{"formula": "calcium metasilicate", "sg": "Imma", "xc": "DFT-r2SCAN", "electron polaron coupling constant α": 1.80, "e⁻ polaron binding energy [meV]": 176, "polaron mass for electrons [mₑ]": 0.61, "Fröhlich α (holes)": 3.33, "E_b (hole polaron) [meV]": 333}
{"formula": "Nb₀.₉Mg₀.₁O₂.₃₅/GaN stack", "xc": "r²SCAN with hybrid band edges", "remark": "a learned potential made the glass; this method failed a lab check: barrier for electrons", "conduction-edge offset (Nb₀.₉Mg₀.₁O₂.₃₅ minus GaN) [eV]": 1.099}
{"formula": "Li₄Ca₂MgSi₂N₆", "sg": "C2/m", "case": "O_N, site 8j at 0.18 0.14 0.25, in the growth that favours it most", "xc": "r²SCAN with HSE06 band edges", "remark": "further charges may be stable", "defect formation energy E^f for a mid-gap Fermi level [eV]": 0.81}
{"formula": "BiRhSe (bismuth rhodium selenide)", "sg": "P2₁3", "case": "self-trapped electron polaron", "xc": "DFT-r2SCAN", "remark": "no self-trapped carrier was found", "E_ST [eV]": 0.00}
{"formula": "manganese(II) fluoride", "sg": "Pa-3", "xc": "r²SCAN+U", "√⟨u²⟩ per Cartesian component for Mn at 298 K [Å]": 0.095, "√⟨u²⟩ per Cartesian component for F at 298 K [Å]": 0.114}
{"formula": "intermetallic WMnFe", "sg": "Imma", "xc": "DFT-r2SCAN", "resistivity–mean free path product along the worst axis [×10⁻¹⁶ Ω m²]": 26.0}
{"formula": "C10H10N4O2S2", "sg": "P-1", "xc": "r²SCAN+rVV10", "V/N [Å³/atom]": 10.5}
{"formula": "InGaAl2N4", "sg": "I-4", "case": "+3% biaxial strain in the (001) plane", "xc": "DD-r²SCANH", "calculated energy gap [eV]": 3.50}
{"formula": "PdGeSeS₂", "sg": "C2/m", "case": "Al_Ge, in the growth that favours it most", "xc": "r²SCAN+rVV10 with HSE06 band edges", "defect formation energy E^f for a mid-gap Fermi level [eV]": 0.71}
{"formula": "intermetallic Y₃ScIr₄", "sg": "P4/mmm", "case": "(110) face, 9.3 Å film", "xc": "DFT-PBEsol", "DOS within ~0.2 eV of E_F [states/eV per atom]": 0.756}
{"formula": "intermetallic Ti₄VCo₅", "sg": "P4/mmm", "xc": "DFT-r2SCAN", "ΔE_f [eV/atom]": -0.35}
{"formula": "Ti₃AuN (titanium gold nitride)", "sg": "Pm-3m", "xc": "DFT-r2SCAN", "ΔE_f [eV/atom]": -1.14}
{"formula": "neodymium vanadate", "sg": "I4₁/amd", "case": "at 300 K", "xc": "DFT-r2SCAN", "phonon frequency below which 50% of the heat is carried [cm^-1]": 62, "phonon frequency below which 90% of the heat is carried [cm^-1]": 162}
{"formula": "BaPuBr₄ (barium plutonium bromide)", "sg": "C2/c", "xc": "r²SCAN+rVV10", "net spin moment [Bohr magnetons per atom]": 1.00}
{"formula": "Mg2SSe", "sg": "I-42d", "xc": "DFT-r2SCAN", "remark": "without LO-TO splitting", "highest optical phonon frequency at Γ [cm^-1]": 335}
{"formula": "RhSbTe", "sg": "P2₁3", "xc": "r²SCAN shifted to the HSE06 gap", "absorption coefficient at 589 nm from direct transitions [per μm]": 44, "ideal solar cell efficiency for a 0.5 μm thick absorber with direct absorption only [%]": 20.4}
{"formula": "intermetallic ScZn₂", "sg": "Cmmm", "xc": "HSEsol", "remark": "doubtful: it includes the strain energy of another functional's geometry", "relative energy vs. the P6/mmm polymorph [meV atom⁻¹]": 1.26}
{"formula": "C4H12Cl4Se2Te", "sg": "P21/c", "xc": "r²SCAN+rVV10", "energy above the hull (EAH) [meV atom⁻¹]": 27, "energy of cohesion [eV/atom]": 3.45, "theoretical density [g/cm^3]": 2.51, "energy of formation including the spin-orbit interaction [eV/atom]": -0.313}
{"formula": "BaTaV₂O₈ (barium tantalum vanadium oxide)", "sg": "P1", "xc": "r²SCAN+U shifted to the HSE06 gap", "long-wavelength refractive index": 2.05, "ε_inf": 4.20, "n at 589 nm": 2.33, "long-wavelength birefringence": 0.074, "optical birefringence at 589 nm": 0.254, "direct optical absorption onset E_onset at 1 μm⁻¹ [eV]": 2.02}
{"formula": "Ba3Zn5In2O11", "sg": "F-43m", "xc": "DFT-r2SCAN", "highest phonon frequency ω_max [cm^-1]": 614, "⟨ω_ph⟩ [cm^-1]": 281, "Debye characteristic temperature from the first moment of the phonon spectrum [K]": 539, "largest frequency gap in the phonon band structure [cm^-1]": 15, "E_ZPE [meV atom⁻¹]": 52.3, "specific isochoric heat capacity c_v at T = 298 K [J/(g K)]": 0.381}
{"formula": "intermetallic Zr₂NbPt₉", "sg": "P4/mmm", "xc": "DFT-r2SCAN", "saturation magnetisation μ_0M_s [T]": 0.021, "spin polarization ratio at the Fermi level [%]": 15}
{"formula": "In₃AlSb₄ (indium aluminum antimonide)", "sg": "Pm", "case": "on the lattice of Ga3AlSb4", "xc": "HISS", "calculated smallest valence-to-conduction band gap at the same k-point [eV]": 1.540}
{"formula": "CaRu₂Zn₂B (calcium ruthenium zinc boride)", "sg": "P4/mmm", "xc": "vdW-DF-cx", "ΔE_f [eV/atom]": -0.22}
{"formula": "Zr₄Ru₇P₆ (zirconium ruthenium phosphide)", "sg": "Im-3m", "xc": "DFT-r2SCAN", "occupation n_4d per Zr atom": 3.0, "occupied Zr 4d band center relative to the Fermi level [eV]": -3.42, "occupation n_4d per Ru atom": 7.3, "occupied Ru 4d band center relative to the Fermi level [eV]": -2.97, "occupation n_3p per P atom": 3.5, "occupied P 3p band center relative to the Fermi level [eV]": -4.97}
{"formula": "cubic LiF(100)/orthorhombic YCuS₂(100) heterojunction", "xc": "r²SCAN+rVV10 with HSE06 band edges", "band offset VBM(LiF) − VBM(YCuS₂) [eV]": -4.77, "band offset CBM(LiF) − CBM(YCuS₂) [eV]": 4.43}
{"formula": "C₉H₆N₂O₃", "sg": "P2₁/c", "xc": "r²SCAN+rVV10", "Bader volume averaged over C sites [Å^3]": 10.0, "Bader volume averaged over H sites [Å^3]": 6.1, "Bader volume averaged over O sites [Å^3]": 16.3, "Bader volume averaged over N sites [Å^3]": 7.5}
{"formula": "Co5TeO7", "sg": "P21", "xc": "r²SCAN+U+rVV10", "G [GPa]": 32, "Young's modulus (Y) [GPa]": 87}
{"formula": "silver metavanadate", "sg": "P1", "case": "Hg_Ag (site 2 of 4), 1 in 8", "xc": "DFT-HSE06", "calculated widest gap in the density of states around E_F [eV]": 1.238, "calculated HOMO-LUMO energy gap ΔE_HL [eV]": 0.859, "net spin magnetization integrated over the cell [μ_B]": 1, "largest on-site spin moment [μ_B]": 0.325}
{"formula": "C8H12O2", "sg": "P-1", "xc": "r²SCAN+rVV10 shifted to the HSE06 gap", "refractive index at 589 nm for light polarized at 48° to b": 1.57, "index of refraction at 589 nm for light polarized 34° from the c-axis": 1.62, "refractive index at 589 nm for light polarized at 20° to a": 1.64}
{"formula": "HfGeS₃", "sg": "Pnma", "xc": "r²SCAN+rVV10", "calculated direct band gap [eV]": 1.28, "calculated band gap including spin-orbit coupling [eV]": 1.27}
{"formula": "intermetallic MgHf₃Pd₁₂", "sg": "P4/mmm", "xc": "DFT-r2SCAN", "remark": "metallic, and in good metals electrons carry most of the heat", "bulk-to-shear modulus ratio": 2.17, "longitudinal elastic wave velocity (v_l) [km/s]": 4.83, "speed of sound (transverse waves) [km/s]": 2.58, "mean acoustic wave velocity [km/s]": 2.88, "Debye temperature T_D [K]": 343, "κ_min [W m⁻¹ K⁻¹]": 0.89}
{"formula": "wurtzite aluminum antimonide", "case": "Sbᵢ", "xc": "DFT-HSE06", "(+1/0) defect level above the top of the valence band [eV]": 0.38, "(+1/0) defect level below the bottom of the conduction band [eV]": 1.26, "(0/−1) defect level above the top of the valence band [eV]": 0.89, "(0/−1) defect level below the bottom of the conduction band [eV]": 0.75}